Crystal	Symmetry	Functional	Plasma frequency [eV]	Rms Fermi velocity [×10⁵ m/s]	Resistivity times mean free path [×10⁻¹⁶ Ω m²]	Lowest plasma frequency [eV]	Highest plasma frequency [eV]	Resistivity times mean free path along best axis [×10⁻¹⁶ Ω m²]
Hf2TiRh	P4/mmm	r²SCAN	2.91	3.84	23.3	2.22	3.19	19.6
hexagonal Cu6ZnGe	P-6m2	r²SCAN	7.00	8.84	9.42	6.54	7.85	7.47
tetragonal YRhPt2	P4/mmm	r²SCAN	5.51	4.56	8.05	5.40	5.56	7.85
triclinic Ba2Ir2As2N	P-1	r²SCAN	3.04	4.40	25.2	1.62	3.89	16.5
Ti3Ga2Al	C2/c	r²SCAN	2.26	2.76	29.6	1.91	2.49	26.6
orthorhombic Ca2Rh3Al9	Cmcm	r²SCAN	3.36	4.55	21.2	2.37	3.83	17.7
monoclinic Au3Bi2Sb2	C2/m	r²SCAN+rVV10	5.78	9.29	14.5	4.25	7.00	10.7
orthorhombic RhGe	Pnma	r²SCAN	4.15	4.71	13.9	2.56	5.74	7.74